tetragonal AmZnSbO (P4/nmm), 121Sb Mössbauer resonance / r2SCAN / chemical isomer shift of antimony with respect to InSb 0.10 mm/s / quadrupole coupling eQV_zz at the Sb site 1.74 mm/s / EFG tensor eigenvalue Vzz for Sb -3.96 ×10²¹ V/m² / EFG asymmetry parameter η at the Sb site 0.00
hexagonal Hf2BSb (P63/mmc), 121Sb Mössbauer resonance / r2SCAN / chemical isomer shift of antimony with respect to InSb 0.49 mm/s / quadrupole coupling eQV_zz at the Sb site 10.07 mm/s / EFG tensor eigenvalue Vzz for Sb -23.0 ×10²¹ V/m² / EFG asymmetry parameter η at the Sb site 0.00
tetragonal Sc2Ru5B2Sb (P4/mbm), 121Sb Mössbauer resonance / r2SCAN / chemical isomer shift of antimony with respect to InSb 3.48 mm/s / quadrupole coupling eQV_zz at the Sb site -7.46 mm/s / EFG tensor eigenvalue Vzz for Sb 17.0 ×10²¹ V/m² / EFG asymmetry parameter η at the Sb site 0.00
Pt7SnSb2 (I4/mmm), 121Sb Mössbauer spectrum / r2SCAN / chemical isomer shift of antimony with respect to InSb 2.62 mm/s / quadrupole coupling eQV_zz at the Sb site 1.99 mm/s / EFG tensor eigenvalue Vzz for Sb -4.53 ×10²¹ V/m² / EFG asymmetry parameter η at the Sb site 0.00
orthorhombic antimony trifluoride (P212121), 121Sb Mössbauer resonance / r2SCAN / chemical isomer shift of antimony with respect to InSb -6.81 mm/s / quadrupole coupling eQV_zz at the Sb site 16.68 mm/s / EFG tensor eigenvalue Vzz for Sb -38.0 ×10²¹ V/m² / EFG asymmetry parameter η at the Sb site 0.14
Sc4SbP2 (Cmcm), 121Sb Mössbauer spectrum / r2SCAN / chemical isomer shift of antimony with respect to InSb 1.48 mm/s / quadrupole coupling eQV_zz at the Sb site 4.49 mm/s / EFG tensor eigenvalue Vzz for Sb -10.2 ×10²¹ V/m² / EFG asymmetry parameter η at the Sb site 0.61
rhombohedral Ni5Sb(PO4)6 (R3), 121Sb Mössbauer resonance / r2SCAN / chemical isomer shift of antimony with respect to InSb 9.42 mm/s / quadrupole coupling eQV_zz at the Sb site 0.19 mm/s / EFG tensor eigenvalue Vzz for Sb -0.44 ×10²¹ V/m² / EFG asymmetry parameter η at the Sb site 0.00
Cs2KScSb2 (Ibam), 121Sb Mössbauer spectrum / r²SCAN+rVV10 / chemical isomer shift of antimony with respect to InSb 1.17 mm/s / quadrupole coupling eQV_zz at the Sb site -2.46 mm/s / EFG tensor eigenvalue Vzz for Sb 5.62 ×10²¹ V/m² / EFG asymmetry parameter η at the Sb site 0.33
tetragonal CaRh4Sb2 (P42/mnm), 121Sb Mössbauer resonance / r2SCAN / chemical isomer shift of antimony with respect to InSb 2.31 mm/s / quadrupole coupling eQV_zz at the Sb site -3.61 mm/s / EFG tensor eigenvalue Vzz for Sb 8.24 ×10²¹ V/m² / EFG asymmetry parameter η at the Sb site 0.23
SbP5O14 (Pnma), 121Sb Mössbauer spectrum / r2SCAN / chemical isomer shift of antimony with respect to InSb -12.78 mm/s / quadrupole coupling eQV_zz at the Sb site -2.24 mm/s / EFG tensor eigenvalue Vzz for Sb 5.10 ×10²¹ V/m² / EFG asymmetry parameter η at the Sb site 0.29
rhombohedral Zr2SbSe2 (R-3m), 121Sb Mössbauer resonance / r²SCAN+rVV10 / chemical isomer shift of antimony with respect to InSb 1.56 mm/s / quadrupole coupling eQV_zz at the Sb site 2.72 mm/s / EFG tensor eigenvalue Vzz for Sb -6.20 ×10²¹ V/m² / EFG asymmetry parameter η at the Sb site 0.00
monoclinic Li3Mg2SbS6 (C2/m), 121Sb Mössbauer resonance / r2SCAN / chemical isomer shift of antimony with respect to InSb 3.10 mm/s / quadrupole coupling eQV_zz at the Sb site -0.34 mm/s / EFG tensor eigenvalue Vzz for Sb 0.78 ×10²¹ V/m² / EFG asymmetry parameter η at the Sb site 0.27
Ca6PdSb2 (P-62m), 121Sb Mössbauer spectrum / r²SCAN+rVV10 / chemical isomer shift of antimony with respect to InSb 1.43 mm/s / quadrupole coupling eQV_zz at the Sb site 0.19 mm/s / EFG tensor eigenvalue Vzz for Sb -0.44 ×10²¹ V/m² / EFG asymmetry parameter η at the Sb site 0.00
triclinic Ca4Mn3SbO12 (P-1), 121Sb Mössbauer resonance / r2SCAN / chemical isomer shift of antimony with respect to InSb 8.16 mm/s / quadrupole coupling eQV_zz at the Sb site 0.42 mm/s / EFG tensor eigenvalue Vzz for Sb -0.97 ×10²¹ V/m² / EFG asymmetry parameter η at the Sb site 0.83
orthorhombic Tb4GaSbS9 (Aea2), 121Sb Mössbauer resonance / r2SCAN / chemical isomer shift of antimony with respect to InSb -4.55 mm/s / quadrupole coupling eQV_zz at the Sb site 11.23 mm/s / EFG tensor eigenvalue Vzz for Sb -25.6 ×10²¹ V/m² / EFG asymmetry parameter η at the Sb site 0.65
monoclinic Ba2Pd6Sb (C2/m), 121Sb Mössbauer resonance / r2SCAN / chemical isomer shift of antimony with respect to InSb 1.55 mm/s / quadrupole coupling eQV_zz at the Sb site 0.98 mm/s / EFG tensor eigenvalue Vzz for Sb -2.23 ×10²¹ V/m² / EFG asymmetry parameter η at the Sb site 0.72